First-principles data

| Compound | Symmetry | Theory | Result |
|---|---|---|---|
| HgVTeO₆ | C2/c | DFT (r2SCAN) | largest sphere-integrated spin magnetic moment 0.74 Bohr magnetons |
| Cr2XeF10 | P-1 | r2SCAN+U+rVV10 | G 12.3 GPa; elastic modulus 31.3 GPa; Poisson's ratio σ 0.27; crystallographic density D_x 3.75 g/cm^3; bulk modulus of elasticity 21.1 GPa; universal anisotropy index A^U 0.94 |
| chalcopyrite CdSnAs₂ | - | r2SCAN+rVV10 | incompressibility 58 GPa |
| P6₃/mmc Zr₂InN(0001)/Im3̄m Nb(110) | - | r2SCAN+rVV10 | interface separation energy 4.25 J/m2; closest atomic contact across the interface 2.79 Å; ΔΦ (Zr₂InN relative to Nb) -0.15 eV |